[r2SCAN] wurtzite lanthanum nitride: energy above the hull (EAH) = 26 meV atom⁻¹, cohesive energy = 5.86 eV/atom, density = 5.79 g/cm3; vs experiment: LaN (Fm-3m): cohesive energy = 1205 kJ/mol (heats of formation); LaN (cubic, Fm-3m): density = 6.73 g/cm³ (298 K)
[r2SCAN+U] orthorhombic SrNi2Fe(PO4)3 (space group Imma): energy above the hull (EAH) = 0.0 meV atom⁻¹, density = 4.06 g/cm3
[r2SCAN] trigonal KLiCu2Se2 (space group P-3m1): energy above the hull (EAH) = 73 meV atom⁻¹, cohesive energy = 3.31 eV/atom, density = 4.63 g/cm3
[r2SCAN] monoclinic Ac2HgO4 (space group C2/m): energy above the hull (EAH) = 0.0 meV atom⁻¹, cohesive energy = 5.48 eV/atom, density = 8.72 g/cm3, SOC-corrected formation energy = -2.784 eV/atom
[r2SCAN] triclinic Nb2Te4O13 (space group P-1): energy above the hull (EAH) = 0.0 meV atom⁻¹, cohesive energy = 4.84 eV/atom, density = 5.37 g/cm3, SOC-corrected formation energy = -1.733 eV/atom
[r2SCAN+U] LuMoO4 (space group C2/c): energy above the hull (EAH) = 0.0 meV atom⁻¹, density = 7.90 g/cm3
[r2SCAN+rVV10] tetragonal CdIn2SiAs4 (space group I-42m): energy above the hull (EAH) = 4 meV atom⁻¹, cohesive energy = 3.23 eV/atom, density = 5.38 g/cm3
[r2SCAN] tetragonal Sr2NdCu2NbO8 (space group I4/mcm) (remark: 4f levels left out): energy above the hull (EAH) = 0.0 meV atom⁻¹, density = 6.29 g/cm3, total magnetic moment μ_tot excluding 4f electrons = 0.00 μB per formula unit
[r2SCAN+rVV10] monoclinic Rb3PmAc2Se6 (space group C2/m) (remark: 4f levels left out): energy above the hull (EAH) = 6 meV atom⁻¹, density = 5.33 g/cm3
[r2SCAN] orthorhombic SrCuN (space group Pnma): energy above the hull (EAH) = 0.0 meV atom⁻¹, cohesive energy = 4.04 eV/atom, density = 5.15 g/cm3
[r2SCAN+rVV10] TlBr3 (space group C2/m): energy above the hull (EAH) = 0.0 meV atom⁻¹, cohesive energy = 2.28 eV/atom, density = 5.72 g/cm3, SOC-corrected formation energy = -0.560 eV/atom; vs experiment: TlBr3 (phase not stated): formation enthalpy = -59 kcal/mol, or -0.64 eV/atom (298 K)
[r2SCAN+U] tetragonal La3YCu2O8 (space group P4mm): energy above the hull (EAH) = 18 meV atom⁻¹, density = 6.51 g/cm3
[r2SCAN+rVV10] triclinic K2AgSbCl8 (space group P-1): energy above the hull (EAH) = 33 meV atom⁻¹, cohesive energy = 2.88 eV/atom, density = 2.98 g/cm3, SOC-corrected formation energy = -1.349 eV/atom
[r2SCAN] cubic CaCoH3 (space group Pm-3m): energy above the hull (EAH) = 5 meV atom⁻¹, cohesive energy = 3.28 eV/atom, density = 3.87 g/cm3
[r2SCAN] monoclinic Li6H5F (space group C2/m): energy above the hull (EAH) = 11 meV atom⁻¹, cohesive energy = 2.74 eV/atom, density = 1.13 g/cm3
[r2SCAN+U] tetragonal CuGaCrO4 (space group P4_122): energy above the hull (EAH) = 44 meV atom⁻¹, density = 5.80 g/cm3
[r2SCAN+U] rhombohedral NiSiF6 (nickel hexafluorosilicate) (space group R-3): energy above the hull (EAH) = 0.0 meV atom⁻¹, density = 3.86 g/cm3
[r2SCAN+rVV10] triclinic C17H13BF2N2O (space group P-1): energy above the hull (EAH) = 190 meV atom⁻¹, cohesive energy = 5.37 eV/atom, density = 1.54 g/cm3
[r2SCAN+rVV10] orthorhombic Sr2InSbTe5 (space group Cmc2_1): energy above the hull (EAH) = 17 meV atom⁻¹, cohesive energy = 3.48 eV/atom, density = 5.71 g/cm3, SOC-corrected formation energy = -1.040 eV/atom
[r2SCAN+rVV10] Rb5BrCl4 (space group C2/m): energy above the hull (EAH) = 7 meV atom⁻¹, cohesive energy = 3.30 eV/atom, density = 2.99 g/cm3
[r2SCAN+rVV10] orthorhombic RbK2GaAs2 (space group Ibam): energy above the hull (EAH) = 22 meV atom⁻¹, cohesive energy = 2.54 eV/atom, density = 3.29 g/cm3
[r2SCAN+U] monoclinic Cr2PaNpO8 (space group C2): energy above the hull (EAH) = 60 meV atom⁻¹, density = 8.21 g/cm3, SOC-corrected formation energy = -3.103 eV/atom
[r2SCAN+rVV10] monoclinic K3ScU2S6 (space group C2/m): energy above the hull (EAH) = 17 meV atom⁻¹, cohesive energy = 4.97 eV/atom, density = 4.50 g/cm3, SOC-corrected formation energy = -1.836 eV/atom
[r2SCAN+rVV10] RbPuBrCl3 (space group C2/m): energy above the hull (EAH) = 44 meV atom⁻¹, cohesive energy = 3.98 eV/atom, density = 4.66 g/cm3, SOC-corrected formation energy = -2.303 eV/atom
[r2SCAN] Ba2PbCeO6 (space group P21/c): energy above the hull (EAH) = 0.0 meV atom⁻¹, cohesive energy = 5.49 eV/atom, density = 7.25 g/cm3, SOC-corrected formation energy = -2.674 eV/atom
[r2SCAN] Mg3GaAs3 (space group Pnma): energy above the hull (EAH) = 115 meV atom⁻¹, cohesive energy = 2.95 eV/atom, density = 4.33 g/cm3
[r2SCAN+U] SmMn2O5 mullite (remark: 4f levels left out): energy above the hull (EAH) = 0.0 meV atom⁻¹, density = 6.22 g/cm3, total magnetic moment μ_tot excluding 4f electrons = 0.00 μB per formula unit; vs experiment: density = 6.25 g/cm³ (X-ray)
[r2SCAN] monoclinic Na2ZnSbH (space group P2_1/m): energy above the hull (EAH) = 20 meV atom⁻¹, cohesive energy = 2.07 eV/atom, density = 3.51 g/cm3, SOC-corrected formation energy = -0.370 eV/atom
[r2SCAN+U] monoclinic Cu2Mn2O7 (space group C2/c): energy above the hull (EAH) = 231 meV atom⁻¹, density = 4.25 g/cm3
[r2SCAN+U] tetragonal MnFe2F6 (space group P4_2/mnm): energy above the hull (EAH) = 2 meV atom⁻¹, density = 4.12 g/cm3
[r2SCAN+rVV10] monoclinic C15H6F4INO (space group P2_1): energy above the hull (EAH) = 356 meV atom⁻¹, cohesive energy = 5.35 eV/atom, density = 2.18 g/cm3, SOC-corrected formation energy = -0.272 eV/atom
[r2SCAN] monoclinic K2SrCeO4 (space group P2/m): energy above the hull (EAH) = 0.0 meV atom⁻¹, cohesive energy = 5.08 eV/atom, density = 4.36 g/cm3